| Crystal | Space group | Theory | Mean linear thermal expansion (1000 K) [ppm/K] | Mean linear thermal expansion (1300 K) [ppm/K] |
|---|---|---|---|---|
| Ge3Si | #115 | r²SCAN | 6.3 | 6.4 |